First-principles data

Co7O48SnSr16Te8 (space group No. 2) by r2SCAN+U => conventional cell volume 1030 Å³, number of formula units Z 1
AuCaH3 (space group No. 160) by r2SCAN+rVV10 => conventional cell volume (hexagonal axes) 186.3 Å³, number of formula units Z 3
GeKMnO4 (space group No. 4) by PBE+U => conventional cell volume (Z = 2) 232.0 Å³
Au2CTi2 (space group No. 166) by DFT-r2SCAN => conventional cell volume (hexagonal axes, 15 atoms) 220.4 Å³